Calculated properties

Formula; Space group; Theory; Remark; Result
Sr(OH)Cl; No. 186; r2SCAN+rVV10; -; "cell volume 145.7 Å³; number of formula units Z 2"
K₂LiI₂Br; No. 71; r2SCAN meta-GGA; -; "volume of the conventional unit cell (12 atoms) 440.1 Å³; volume per atom 36.67 Å³"
MgLaYAl; P4/nmm; r2SCAN meta-GGA; -; "unit-cell volume (Z = 2) 219.9 Å³; volume per atom 27.49 Å³"
KSbO₂; No. 15; r2SCAN meta-GGA; -; "volume of the conventional unit cell 301.4 Å³; number of atoms in the cell 16; volume per atom 18.84 Å³"
Li₂GeWO₆; No. 146; HSE06 hybrid DFT; -; "cell volume (hexagonal axes, 30 atoms) 282.3 Å³; volume per atom 9.410 Å³"
Y₂Sc₂InN₅; No. 5; MACE-MPA-0 (machine-learned potential); -; unit cell volume (40 atoms) 524.1 Å³
UAu2; P6/mmm; PET-OMat-S (machine-learned potential); not the ground state; unit-cell volume (Z = 1) 61.98 Å³
Hf₂CdC; No. 166; r2SCAN meta-GGA; -; cell volume V (hexagonal axes, 12 atoms) 209.4 Å³
Pb₂ZrTiO₆; No. 99; DFT-LDA; -; "unit cell volume (10 atoms) 130.1 Å³; volume per atom 13.01 Å³"
Ba2H3(BH4); P3m1; r2SCAN meta-GGA; -; "cell volume 131.3 Å³; number of formula units Z 1"
Zr6Pd16Ge7; Fm-3m; r2SCAN meta-GGA; -; "unit-cell volume 1878 Å³; number of formula units Z 4"
GaAl(BO₃)₂; No. 148; HSE06 hybrid DFT; -; conventional cell volume (hexagonal axes, 30 atoms) 246.9 Å³
Y₄Rh₃Ga; No. 25; r2SCAN meta-GGA; -; "volume of the conventional unit cell 174.2 Å³; number of formula units Z 1"
CaZn₃Te₄; No. 6; r2SCAN+D3(BJ)-ATM; -; cell volume V (8 atoms) 253.3 Å³
beta′-AgZn; No. 221; r2SCAN meta-GGA; -; "volume of the conventional unit cell 31.09 Å³; number of atoms in the cell 2; volume per atom 15.55 Å³"
Cr₃Mo₃Ge₂; No. 155; MACE-MPA-0 (machine-learned potential); -; "cell volume (hexagonal axes) 332.5 Å³; number of atoms in the cell 24"
Sn3Se4Te2; P-3m1; BEEF-vdW; -; "unit cell volume (Z = 1) 282.7 Å³; volume per atom 31.41 Å³"
LiNbVO₃; No. 186; r2SCAN meta-GGA; -; "conventional cell volume (12 atoms) 117.2 Å³; volume per atom 9.770 Å³"
NiCo2Sn2; P3m1; DFT-LDA; -; volume of the unit cell (Z = 1) 72.75 Å³
ErReB₄; No. 55; r2SCAN meta-GGA; -; "cell volume V (24 atoms) 244.3 Å³; volume per atom 10.18 Å³"
CdHfF₆; No. 225; r2SCAN+D3(BJ); -; "cell volume V 597.7 Å³; number of atoms in the cell 32; volume per atom 18.68 Å³"
W₂CoRh; No. 123; r2SCAN meta-GGA; -; "volume of the unit cell 55.80 Å³; number of formula units Z 1; volume per atom 13.95 Å³"
CoAl₂; No. 164; CHGNet 0.3.0 (machine-learned potential); -; "unit-cell volume 40.74 Å³; number of atoms in the cell 3; volume per atom 13.58 Å³"
RbAu; No. 63; DFT (PBE); -; "cell volume V 303.0 Å³; number of formula units Z 4"
TiTa₃Mo₄; No. 35; PET-OMat-S (machine-learned potential); -; "conventional cell volume 268.2 Å³; number of formula units Z 2"
MgPt2Ni; Cmmm; r2SCAN meta-GGA; -; cell volume V (8 atoms) 112.9 Å³
Cd₂OS; No. 8; MACE-MPA-0 (machine-learned potential); -; volume of the conventional unit cell (16 atoms) 336.4 Å³
KAu; No. 194; r2SCAN+rVV10; -; "volume of the unit cell 130.5 Å³; number of formula units Z 2; volume per atom 32.62 Å³"
Fe6CN; P312; r2SCAN meta-GGA; -; "unit cell volume 81.36 Å³; number of atoms in the cell 8"
CdAuS2; P-1; r2SCANh; -; "conventional cell volume 177.1 Å³; number of formula units Z 2"
SnGe₂As₃; No. 8; r2SCAN+D3(BJ); -; cell volume (Z = 4) 598.1 Å³
CoSe; I4/m; MACE-MPA-0 (machine-learned potential); -; unit cell volume (16 atoms) 264.4 Å³